{"formula": "Sr3Mn2O6", "sg": "I4/mmm", "xc": "r²SCAN+U", "nearest-neighbour Mn–O distance [angstrom]": 1.92, "nearest-neighbour Sr–O distance [angstrom]": 2.46}
{"formula": "NbFeB4 (niobium iron boride)", "sg": "Pbam", "xc": "r²SCAN", "shortest B–B distance [angstrom]": 1.66, "nearest-neighbour Fe–B distance [angstrom]": 2.10, "nearest-neighbour Nb–B distance [angstrom]": 2.44}
{"formula": "Ba6AgP2 (barium silver phosphide)", "sg": "P-31m", "xc": "r²SCAN+rVV10", "nearest-neighbour Ba–P distance [angstrom]": 3.17, "nearest-neighbour Ba–Ag distance [angstrom]": 3.47}
{"formula": "Na3MoO7I", "sg": "P-1", "xc": "r²SCAN", "nearest-neighbour Mo–O distance [angstrom]": 1.76, "nearest-neighbour I–O distance [angstrom]": 1.81, "nearest-neighbour Na–O distance [angstrom]": 2.27}
{"formula": "Y-Ag-Ga compound Y3AgGa", "sg": "Cmcm", "xc": "r²SCAN", "nearest-neighbour Y–Ag distance [angstrom]": 3.10, "nearest-neighbour Y–Ga distance [angstrom]": 3.11}
{"formula": "Zr-Rh-Pt compound ZrRhPt", "sg": "P63/mmc", "xc": "r²SCAN", "nearest-neighbour Zr–Rh distance [angstrom]": 2.63, "shortest Pt–Pt distance [angstrom]": 2.76}
{"formula": "O3-RhNaO2", "xc": "r²SCAN", "nearest-neighbour Rh–O distance [angstrom]": 2.07, "nearest-neighbour Na–O distance [angstrom]": 2.36}
{"formula": "ordered Mg0.5Cd0.5I2", "sg": "R-3m", "xc": "r²SCAN+rVV10", "nearest-neighbour Mg–I distance [angstrom]": 2.93, "nearest-neighbour Cd–I distance [angstrom]": 2.98}
{"formula": "La-Mg-Pd compound La6Mg4Pd13", "sg": "Im-3m", "xc": "r²SCAN", "nearest-neighbour Mg–Pd distance [angstrom]": 2.73, "nearest-neighbour La–Pd distance [angstrom]": 3.00}
{"formula": "Cu2NaSbCl6", "sg": "R-3", "xc": "r²SCAN+rVV10", "nearest-neighbour Cu–Cl distance [angstrom]": 2.22, "nearest-neighbour Sb–Cl distance [angstrom]": 2.67, "nearest-neighbour Na–Cl distance [angstrom]": 2.74}
{"formula": "Pd7Pt5", "sg": "Cm", "xc": "r²SCAN", "shortest Pd–Pd distance [angstrom]": 2.76, "shortest Pt–Pt distance [angstrom]": 2.76, "nearest-neighbour Pd–Pt distance [angstrom]": 2.77}
{"formula": "Cm5PS4", "sg": "R-3m", "xc": "r²SCAN", "shortest Cm–S bond length [angstrom]": 2.81, "shortest Cm–P bond length [angstrom]": 2.82}